Crystal, Space group, Functional, First-order pressure coefficient of the electronic gap [meV/GPa], Theoretical band gap volume deformation potential [eV], Theoretical change in the smallest direct energy gap per unit volumetric strain [eV], Bulk modulus B [GPa]
Sr2AlVO6, "Fm-3m, #225", r2SCAN meta-GGA, 8.4, -1.61, -1.78, 191
Zr2FePtBi2, "I-42d, #122", r2SCAN meta-GGA, 58.3, -7.61, -8.07, 130